Computed values

Tl2BiAuCl6 in P1, No. 1
functional: r2SCAN+rVV10
energy above the convex hull: 64 meV/atom
cohesive energy: 2.92 eV per atom
crystallographic density Dx: 5.89 g/cm3
formation energy with SOC: -0.944 eV per atom

Rb2BaGeBr6 in P21/c, No. 14
functional: r2SCAN+rVV10
energy above the convex hull: 66 meV/atom
cohesive energy: 3.38 eV per atom
crystallographic density Dx: 3.91 g/cm3

Li2ScO2F in Pmmn
functional: r²SCAN
energy above the convex hull: 35 meV/atom
cohesive energy: 5.48 eV per atom
crystallographic density Dx: 3.18 g/cm3

Li6Te2S in I4/mmm, No. 139
functional: r²SCAN
energy above the convex hull: 39 meV/atom
cohesive energy: 3.15 eV per atom
crystallographic density Dx: 2.99 g/cm3
formation energy with SOC: -1.257 eV per atom

CsPF6 in R-3m, No. 166
functional: r²SCAN
energy above the convex hull: 0.0 meV/atom
cohesive energy: 4.21 eV per atom
crystallographic density Dx: 3.42 g/cm3

Mg2CdSnCl8 in P2/m, No. 10
functional: r2SCAN+rVV10
energy above the convex hull: 57 meV/atom
cohesive energy: 3.30 eV per atom
crystallographic density Dx: 3.23 g/cm3
formation energy with SOC: -1.716 eV per atom

CaRhIO6 in P-31c, No. 163
functional: r²SCAN
energy above the convex hull: 0.0 meV/atom
cohesive energy: 4.16 eV per atom
crystallographic density Dx: 5.23 g/cm3
formation energy with SOC: -1.287 eV per atom

GdVO4 in I41/a
functional: r²SCAN
energy above the convex hull: 22 meV/atom
cohesive energy: 6.57 eV per atom
crystallographic density Dx: 6.18 g/cm3
measured: GdVO4 (I41/amd): density = 5.47 g/cm³ (single crystal)